Task: estimate the revTPSS result for scandium zirconium nitride (Sc3ZrN3) (No. 217).
Answer: mass per unit volume 4.78 g/cm3 and total density of states (TDOS) at EF 0.36 per eV per atom

Q: What does r2SCAN+rVV10 give for intermetallic HfBi4 (No. 124)?
A: The mass per unit volume is 11.1 g/cm3.

Q: What does DFT (r2SCAN) give for gallium tin niobium oxide (Ga15Sn8NbO32) (No. 1)?
A: The mass per unit volume is 5.08 g/cm3, the signed distance to the hull of all other phases (positive above) is 126 meV/atom and the atomisation energy per atom is 4.77 eV per atom.

Q: What does DFT (r2SCAN) give for intermetallic Mg4In2Ga5 (No. 10)?
A: The mass per unit volume is 5.11 g/cm3.

Task: estimate the r2SCAN+D4 result for Si6As8Se3 (No. 157).
Answer: mass per unit volume 4.05 g/cm3 and signed distance to the hull of all other phases (positive above) 49 meV/atom

Task: estimate the DFT (r2SCAN) result for Cu3Si (Fm-3m).
Answer: mass per unit volume 7.77 g/cm3

Task: estimate the DFT (r2SCAN) result for zirconium nickel antimonide (ZrNiSb) (No. 62).
Answer: mass per unit volume 8.45 g/cm3, signed distance to the hull of all other phases (positive above) 42 meV/atom, atomisation energy per atom 4.98 eV per atom and total density of states (TDOS) at EF 0.48 per eV per atom

Task: estimate the r2SCAN+rVV10 result for magnesium scandium telluride (Mg2Sc2Te5) (No. 12).
Answer: mass per unit volume 4.83 g/cm3, signed distance to the hull of all other phases (positive above) 29 meV/atom and atomisation energy per atom 3.96 eV per atom

Q: What does r2SCAN+D4 give for VO2(IO3) (No. 9)?
A: The mass per unit volume is 4.45 g/cm3 and the signed distance to the hull of all other phases (positive above) is 33 meV/atom.

Q: What does DFT (r2SCAN) give for Au2B2Se3S (No. 5)?
A: The mass per unit volume is 7.84 g/cm3.

Task: estimate the DFT (r2SCAN) result for K4Al14Sb9 (R3).
Answer: mass per unit volume 3.46 g/cm3, signed distance to the hull of all other phases (positive above) 111 meV/atom, atomisation energy per atom 3.05 eV per atom and total density of states (TDOS) at EF 0.26 per eV per atom

Q: What does r2SCAN+U give for barium cobalt oxide (BaCoO2) (No. 122)?
A: The mass per unit volume is 6.08 g/cm3 and the signed distance to the hull of all other phases (positive above) is 75 meV/atom.

Task: estimate the r2SCAN+rVV10 result for amorphous Ge37Sb5Se58 (remark: a learned potential made the glass).
Answer: mass density ρm 4.618 g/cm3, modulus of elasticity in tension 23.710 GPa, mean coordination 2.767, mean bond length 2.447 Å and per-atom formation energy -0.171 eV per atom

Q: What does r2SCAN+U give for TlFeF3 (Cmmm) (remark: elastically unstable)?
A: The mass per unit volume is 7.21 g/cm3.

Q: What does r2SCAN+rVV10 give for gold indium molybdenum sulfide (AuInMoS4) (No. 115)?
A: The mass per unit volume is 6.34 g/cm3, the signed distance to the hull of all other phases (positive above) is 168 meV/atom, the atomisation energy per atom is 4.09 eV per atom and the total density of states (TDOS) at EF is 0.38 per eV per atom.

Measurements on GaSe (P63/mmc) find a density of 5.03 g/cm³ (hexagonal).
Task: estimate the vdW-DF-cx result for 2H β-GaSe.
Answer: mass per unit volume 5.06 g/cm3 and signed distance to the hull of all other phases (positive above) -67 meV/atom

Task: estimate the DFT (r2SCAN) result for calcium platinum oxide (CaPt3O6) (No. 65).
Answer: mass per unit volume 10.08 g/cm3, signed distance to the hull of all other phases (positive above) -38 meV/atom and atomisation energy per atom 4.84 eV per atom

Task: estimate the r2SCAN+U+rVV10 result for V3OF11 (No. 2).
Answer: mass per unit volume 3.45 g/cm3

Q: What does r2SCAN+rVV10 give for amorphous Al41Sr23Lu19Hf17 oxynitride with 35% N (remark: a learned potential made the glass)?
A: The mass density ρm is 5.944 g/cm3, the modulus of elasticity in tension is 111.336 GPa, the average cation coordination is 5.075, the mean bond length is 2.194 Å and the per-atom formation energy is -2.688 eV per atom.

Task: estimate the DFT (r2SCAN) result for Na3W7N12 (P-31m).
Answer: mass per unit volume 10.57 g/cm3, signed distance to the hull of all other phases (positive above) 3 meV/atom, atomisation energy per atom 5.87 eV per atom and total density of states (TDOS) at EF 0.25 per eV per atom

Q: What does rev-vdW-DF2 give for vanadium rhenium niobium sulfide (VReNbS6) (No. 8)?
A: The mass per unit volume is 5.468 g/cm3, the mean NN distance is 2.375 Å, the unit cell dimension a is 16.61 Å, the b-axis length is 3.192 Å, the c is 6.266 Å and the lattice angle β of the conventional cell is 107.3 °.

Task: estimate the r2SCAN+rVV10 result for barium zirconium niobium selenide (BaZrNbSe5) (No. 12).
Answer: mass per unit volume 5.33 g/cm3, signed distance to the hull of all other phases (positive above) 43 meV/atom, atomisation energy per atom 5.12 eV per atom and total density of states (TDOS) at EF 0.09 per eV per atom

Task: estimate the r2SCAN+rVV10 result for LiYTeS (P3m1).
Answer: mass per unit volume 4.03 g/cm3 and atomisation energy per atom 4.69 eV per atom

Task: estimate the DFT (r2SCAN) result for vanadium nitride (V4N3) (No. 139).
Answer: mass per unit volume 6.220 g/cm3, mean NN distance 2.006 Å, unit cell dimension a 4.062 Å, c 7.956 Å and average V-site bond length (first coordination sphere) 2.021 Å